Calculated properties

NdIrH₆ (R3̄m, no. 166) by HSE06 (remark: 4f levels left out) => computed E_g (direct) 3.94 eV, computed band-gap energy (incl. SOC) 2.81 eV, computed E_g^dir (with SOC) 3.69 eV
Tl₆Ge₂O₇ (P3̄, no. 147) by HSE06 => computed E_g (direct) 2.31 eV, computed band-gap energy (incl. SOC) 2.16 eV, computed E_g^dir (with SOC) 2.22 eV
CaNbWO₆ (Pc, no. 7) by HSE06 => computed E_g (direct) 1.31 eV
NaCuThTe₃ (Cmcm, no. 63) by HSE06 => computed E_g (direct) 1.56 eV, computed band-gap energy (incl. SOC) 1.35 eV, computed E_g^dir (with SOC) 1.42 eV